First-principles data

r2SCAN meta-GGA predicts that Y2Pt4AgGa3 (space group P-4m2) has a main component V_zz of the EFG tensor at Y of 5.87 ×10²¹ V/m², an yttrium electric field gradient (EFG) asymmetry parameter of 0.08, a main component V_zz of the EFG tensor at Ag of -4.95 ×10²¹ V/m² and a silver electric field gradient (EFG) asymmetry parameter of 0.00.
r2SCAN meta-GGA predicts that LaAg4Sn (space group F-43m) has a main component V_zz of the EFG tensor at La of 0.00 ×10²¹ V/m², a main component V_zz of the EFG tensor at Ag of -9.63 ×10²¹ V/m², a silver electric field gradient (EFG) asymmetry parameter of 0.00 and a main component V_zz of the EFG tensor at Sn of 0.00 ×10²¹ V/m².